First-principles data

Mn2Bi3 in R-3c by r2SCAN → worst-axis ρ_0λ 20.2 ×10⁻¹⁶ Ω m², transport spin polarisation 29 %
ZrNiPdAl in P63mc by r2SCAN → 3p orbital population per Al atom (occupied states) 2.4, occupied Al 3p band centre relative to E_F -2.90 eV
Sr5Mo2N7 in P-1, H(i) defect by HSE06 → transition level (+1/-1) above E_v 1.02 eV, transition level (+1/-1) below E_c 1.07 eV
Cs6Au3H2Cl in C2/m by r2SCAN+rVV10 → Cl quadrupolar coupling magnitude 0.837 MHz, Cl NQR frequency ν_NQR (highest line) 0.451 MHz
CaY7Si8Te24 in R3 by r2SCAN → net magnetization 0.00 μB per atom
Ca4Ag3In in R-3m by r2SCAN → interband part of Im ε(ω) at a photon energy of 0.5 eV 165, interband part of Im ε(ω) at a photon energy of 0.75 eV 81, interband part of Im ε(ω) at a photon energy of 1 eV 22, interband part of Im ε(ω) at a photon energy of 1.25 eV 8.4, interband part of Im ε(ω) at a photon energy of 1.5 eV 4.3, interband part of Im ε(ω) at a photon energy of 2 eV 3.9
langasite-type Sr3Al3NbSi2O14 by r2SCAN0 → net magnetization 0.00 μB per atom
Bi2NiPtO6 in R3 by r2SCAN+U shifted to the HSE06 gap → static index of refraction (electronic only) 2.59, optical dielectric constant 6.73, index of refraction n for 589 nm light 2.76, double refraction at long wavelengths 0.069, birefringence at 589 nm 0.098, photon energy at which the direct absorption coefficient reaches 1 μm⁻¹ 2.70 eV
Nb2Pd in Fmmm by r2SCAN → single-crystal elastic constant C11 230 GPa, single-crystal elastic constant C12 183 GPa, single-crystal elastic constant C13 162 GPa, single-crystal elastic constant C22 270 GPa, single-crystal elastic constant C23 115 GPa, single-crystal elastic constant C33 323 GPa
Ca2NiRh2 in Immm by r2SCAN → worst-axis ρ_0λ 110 ×10⁻¹⁶ Ω m²
normal spinel magnesium aluminate, H(i) defect by r2SCAN with HSE06 band edges → zero-phonon transition energy for hole capture by the q = -1 defect 4.78 eV, Franck-Condon shift d_FC for capture of a hole by a center of charge -1 1.57 eV, mean phonon energy of the q → q + 1 hole-capture transition with q = -1 77 meV, lower limit on the Huang–Rhys factor for hole capture by a center of charge -1 20.3, classical activation barrier to radiationless hole capture at a centre of charge -1 1.63 eV, emission peak energy for radiative hole capture in charge state -1 3.20 eV
MgMoN2(10-12) [P63/mmc] on Ga2AsP(100) [P-4m2] [zincblende (110)] by r2SCAN+rVV10 with HSE06 band edges → valence band discontinuity ΔE_v (positive if higher in MgMoN2) 1.19 eV, conduction band discontinuity ΔE_c (positive if higher in MgMoN2) 0.71 eV